Calculated properties

formula; symmetry; case; theory; remark; result
trigonal LaAg2Cs3F9; P-3m1, #164; -; r2SCAN meta-GGA; -; states at the Fermi level 0.21 per eV per atom
orthorhombic Fe2O2F5; Imma, #74; -; r²SCAN+U; -; "computed gap slope with log volume 10.4 eV; computed least direct gap slope with log volume 10.4 eV; log moment slope with log volume 0.08"
cubic SrF2(110)/tetragonal Cu2CdSnS4(001) heterostructure, fit 2; -; -; r²SCAN+rVV10 with HSE06 band edges; -; "valence offset (film less substrate) -4.16 eV; conduction offset (film less substrate) 3.84 eV"
monoclinic Hf3Ca2O8; C2/m, #12; free carriers (electrons); r²SCAN + SOC; -; "highest power factor over relaxation time (with a coefficient of at least 100 microvolt per K, 300 K) 5.1 ×10¹⁰ W/(m K² s); highest power factor over relaxation time (with a coefficient of at least 100 microvolt per K, 600 K) 20 ×10¹⁰ W/(m K² s)"
orthorhombic CdNa2F4; Pbam, #55; -; r2SCAN meta-GGA; -; volume 13.4 Å³/atom
hexagonal Ga3Rh2La3; P-62m, #189; -; r2SCAN meta-GGA; -; "permittivity at 633 nm (ε1) -5.6; permittivity at 633 nm (ε2) 15"
orthorhombic InAg2Mg6; Immm, #71; -; r2SCAN meta-GGA; -; "colour CIELAB (L*) 93; colour CIELAB (a*) 0.00; colour CIELAB (b*) 0.00; colour CIELAB (C*) 1"
cubic SnTe(111) covered by hexagonal Si3N4(10-10); -; -; r²SCAN+rVV10; -; "work of separation 1.30 J/m²; shortest distance across 2.12 Å; interface dipole 1.28 eV"
cubic Li4BH10N3; I213, #199; free carriers (electrons); r²SCAN + SOC; -; "Seebeck coefficient at 900 K (doping 1e+18 per cm³) -576 μV/K; Seebeck coefficient at 900 K (doping 1e+19 per cm³) -379 μV/K; Seebeck coefficient at 900 K (doping 1e+20 per cm³) -190 μV/K; Seebeck coefficient at 900 K (doping 1e+21 per cm³) -34 μV/K"
V3Al; P4/mmm; -; HSE06 hybrid DFT; -; formation energy -0.23 eV/atom
YPd8Au2; C2/m; -; r2SCAN meta-GGA; -; "elastic constant (C11) 238 GPa; elastic constant (C12) 138 GPa; elastic constant (C13) 101 GPa; elastic constant (C22) 195 GPa; elastic constant (C23) 139 GPa; elastic constant (C33) 237 GPa"
Y6Co2Ru; Immm; -; r2SCAN meta-GGA; -; formation energy -0.11 eV/atom
tetragonal PdIrLaAs2; P4/nmm, #129; -; r2SCAN meta-GGA; -; "shear modulus 52.1 GPa; Young's modulus 139 GPa; Poisson ratio 0.33; density 10.1 g/cm³; hydrostatic bulk modulus 138 GPa; universal anisotropy index 0.05"
film of cubic HfN(100) on tetragonal PdSe(001); -; -; r²SCAN+rVV10 with HSE06 band edges; this method failed a lab check: a barrier's change between two metals on one substrate; "electron barrier 0.08 eV; hole barrier 0.83 eV"
trigonal Ca2SrO3; P-3m1, #164; (21-32) face, Ca2SrO3 termination above Ca2SrO3, from the bulk band edges; r2SCAN meta-GGA; -; surface ionization energy 4.20 eV
orthorhombic CoZnSi2O6; Pbca, #61; -; r²SCAN+U; -; "nearest neighbours (Si–O) 1.60 Å; nearest neighbours (Co–O) 1.99 Å; nearest neighbours (Zn–O) 2.04 Å"
Y2GaSi; P21/m; -; r²SCAN+rVV10; -; "shear modulus 63 GPa; Young's modulus 151 GPa"
monoclinic Np2AcCs3Te6; C2/m, #12; -; HSE06 hybrid DFT; -; computed least direct gap 2.05 eV
triclinic NbIBr3Cl; P-1, #2; -; r²SCAN+rVV10; -; "energy above hull 9 meV/atom; cohesive energy 3.35 eV/atom; density 4.30 g/cm³; formation energy with spin-orbit coupling -1.015 eV/atom"
tetragonal Pd4TiZr2Sb4; I-42m, #121; -; r2SCAN meta-GGA; -; formation energy -0.77 eV/atom
triclinic Cr2SrLi2Se5; P1, #1; -; r2SCAN meta-GGA; the magnetic order is undecided; "largest atomic moment 2.95 μB; magnetisation 0.33 T; lead of parallel spins over the best other order 0.0 meV per magnetic atom"
monoclinic RhFeAs6; C2/m, #12; -; r2SCAN meta-GGA; -; "states at the Fermi level per eV per atom of its element (Fe 3d) 0.16; states at the Fermi level per eV per atom of its element (Rh 4d) 0.020; states at the Fermi level per eV per atom of its element (As 4s) 0.004; states at the Fermi level per eV per atom of its element (As 4p) 0.029"
orthorhombic VCa2O4Br; Pbcm, #57; -; r2SCAN meta-GGA; -; volume 15.7 Å³/atom
tetragonal UYRa2O6; I4/m, #87; -; HSE06 hybrid DFT; -; computed least direct gap 4.05 eV